Calculated properties

Crystal & Symmetry & Theory & Result \\
\hline
BaAu3In3 & Pmmn & DFT (r2SCAN) & cell volume 339.6 Å³; number of atoms in the cell 14 \\
tetragonal CeC2 & I4/mmm & DFT (r2SCAN) & unit cell volume 93.90 Å³; number of atoms in the cell 6; volume per atom 15.65 Å³ \\
hexagonal NbAu₂ & P6/mmm & AM05 & unit cell volume (Z = 1) 50.22 Å³ \\
Ba2AgZrS5 & Cmc21 & r²SCAN+rVV10 & unit cell volume (Z = 4) 898.9 Å³ \\